Q: What does DFT (r2SCAN) give for MnFe₆Co (space group R-3m)?
A: The ε1 at 633 nm is -2.9 and the ε2 at 633 nm is 18.